At the DFT-PBEsol level, WTiC₂ [P6̄m2, No. 187] shows a basal-plane ρλ of 10.16 10⁻¹⁶ Ω m² and a ρλ figure of merit for c-axis transport of 11.87 10⁻¹⁶ Ω m².

At the SevenNet-0 (machine-learned potential) level, AlP2 [P6/mmm] (remark: doubtful: it relaxed to a cell whose proportions differ from the given one's by over 8%) shows a mean atomic volume of 17.1 Å³ per atom.

At the r2SCAN level, ZnTe incorporating 10% CdTe and 10^17.05 phosphorus atoms per cm³, grown at 750 °C with anion share 0 under a hydrogen pressure of 10^0 bar and subsequently heat-treated at 400 °C (remark: an upper limit) shows a log₁₀(compensating charge density/cm⁻³) of 12.

According to a calculation of effective masses (r2SCAN on HSE06+D3's structure, without spin-orbit coupling), Zn₂SeBr₂ [P4̄m2, No. 115] has a direction-averaged hole mass of 1.03 m0, a DOS effective mass of electrons mde of 0.24 m0, a m*e along the lightest axis of 0.23 m0, an electron effective mass in the heaviest direction of 0.31 m0, an interband spacing to the next-higher band at the electron band edge of 1.15 eV and a hole density-of-states effective mass of 3.61 m0.

At the DFT (r2SCAN) level, Ac₂BrF₅ [P3̄m1, No. 164] shows a density of 6.92 g/cm³ and a cohesive energy of 5.81 eV per atom.

At the DFT-PBE level, ZrTi₂B₆ [R3̄m, No. 166] shows a bulk elastic modulus of 245 GPa.

According to DFT-PBEsol, RuNbN₂ [P6̄m2, No. 187] has a softest optical mode frequency at q = 0 (negative if unstable) of -182.7 1/cm.

According to DFT-PBE, Ti₂S₂F [I4/mmm, No. 139] has a mean atomic volume of 15.3 Å³ per atom.

At the PET-OMAD-S (machine-learned potential) level, CuAlTe2 [I-42d] (remark: without LO-TO splitting) shows an ω_max(Γ) of 311 1/cm.

According to PBE force theorem, Monte Carlo, Co₆P [P4/mmm, No. 123] (transition: Curie) has a force-theorem Curie point of 805 K.

According to r2SCAN+rVV10, CsCrBr2Cl [C2221] has a maximum altermagnetic spin splitting of 0.03 eV, an average AM spin splitting of 0.005 eV and an E(lowest non-altermagnetic order) − E(lowest altermagnetic order) of 2.7 meV per magnetic atom.

At the DFT (r2SCAN) level, KDy₂NiO₅ [Pnma, No. 62] (remark: 4f moments left out; the magnetic order is undecided) shows a maximum magnetic moment on an individual atom of 0.75 μ_B, a magnetization of 0.10 T and an energy change from FM to the most stable non-FM ordering of 0.0 meV per magnetic atom.

At the r2SCAN+rVV10, for the best-conducting or the mean polarisation level, Cs₂Cl₃ [P4₂/mnm, No. 136] shows a photon energy at which the interband ε2 reaches 1 for the best-conducting or the mean polarization of 6.28 eV.

At the DFT-PBEsol level, TiSiC₂ [P4̄m2, No. 115] shows an elastic modulus C13 of 138.6 GPa, an elastic modulus C33 of 300.9 GPa, an elastic modulus C44 of 47.11 GPa, a νH of 0.363, a longitudinal wave speed cL in a polycrystal of 8.627 km s⁻¹ and a transverse elastic wave velocity in the polycrystal of 3.994 km s⁻¹.

According to r2SCAN+rVV10, BiI₂Cl [Immm, No. 71] has a magnetic moment per atom of 0.00 μB per atom.

At the r2SCAN, of the electrons alone, at long wavelengths level, CaPO3F [C2/m] shows an optical refractive index of 1.572 and an optical birefringence of 0.037.